Calculated properties

Ti3Zn2Al2 (space group Immm); DFT-r2SCAN; unit-cell volume: 221.1 Å³; number of atoms in the cell: 14